First-principles data

Mn2WF7 in C2/m by r²SCAN+U -> volume of the conventional unit cell (20 atoms) 310.8 Å³, volume per atom 15.54 Å³
orthorhombic InBNSb in Pmm2, no. 25 by vdW-DF-C09 -> volume of the conventional unit cell 146.3 Å³, number of atoms in the cell 8
NiCuCd3P10 in R3m by GGA-PBE -> volume of the conventional unit cell (hexagonal axes, Z = 3) 878.4 Å³, volume per atom 19.52 Å³
trigonal AlB₂P₂Sb in P3m1, no. 156 by PET-OMat-S (machine-learned potential) -> cell volume 101.9 Å³, number of formula units Z 1
LiBi3O4At2 in Amm2 by HSE -> unit cell volume (Z = 2) 436.2 Å³
tetragonal LiIBr₂ in P4₂/m, no. 84 by r²SCAN+D4 -> unit cell volume (Z = 2) 291.8 Å³, volume per atom 36.47 Å³
tetragonal Al₂UO₆ in P4₂/mnm, no. 136 by r²SCAN -> cell volume (18 atoms) 191.9 Å³
rhombohedral Y₆SbO₁₂ in R3̄, no. 148 by r²SCAN -> unit-cell volume (hexagonal axes, 57 atoms) 773.7 Å³